{"compound": "BiAsO3", "space_group": "P21", "method": "r2SCAN+D4", "magnetic moment [μB per atom]": 0.00}